{"compound": "NaAg3TiSe4", "space_group": "P-43m", "method": "r2SCAN", "remark": "without LO-TO splitting", "highest optical phonon frequency at Γ [cm^-1]": 304}
{"compound": "monoclinic Ba₇MnFe₆F₃₄", "space_group": "C2/m, monoclinic", "method": "r2SCAN+U", "net magnetic moment μ [μB/atom]": 0.10}
{"compound": "Li2Cr2SnO6", "space_group": "Cmce", "method": "r2SCAN+U", "Li-site Vzz [×10²¹ V/m²]": 0.126, "(Vxx − Vyy)/Vzz at the Li site": 0.17, "Li quadrupolar coupling magnitude [MHz]": 0.121, "highest zero-field quadrupole resonance frequency of the Li nuclei [MHz]": 0.061, "Cr-site Vzz [×10²¹ V/m²]": 2.69, "(Vxx − Vyy)/Vzz at the Cr site": 0.50}
{"compound": "monoclinic K₃BAs₂", "space_group": "C2/c, monoclinic", "system": "iron substituting for potassium, at (0.2, 0.45, 0.98), Wyckoff 8f", "method": "r2SCAN+rVV10 with HSE06 band edges", "no-phonon line energy for electron trapping by the defect in charge state +1 [eV]": 1.69, "E_rel (e⁻ capture at q = +1) [eV]": 0.77, "mean energy of the phonons coupled to electron capture by a center of charge +1 [meV]": 19, "lower bound on the Huang–Rhys factor S for electron capture in charge state +1": 40.2, "classical CC-diagram barrier to nonradiative electron trapping by a defect of charge +1 [eV]": 0.28, "free-to-bound emission peak (radiative electron capture, initial q = +1) [eV]": 0.93}